Simulation summary

| crystal | space group | method | result |
|---|---|---|---|
| SiGe | R3m | PBE | unit cell volume (hexagonal axes, 30 atoms) 671.9 Å³ |
| Sr2Sb2O2Se3 | #12 | OFR2 | volume of the unit cell 418.4 Å³; number of atoms in the cell 18 |
| SrInP | P3m1 | WC | cell volume (3 atoms) 83.68 Å³ |
| TiTaMoAl | #47 | HSE06 | volume of the conventional unit cell 64.61 Å³; number of formula units Z 1 |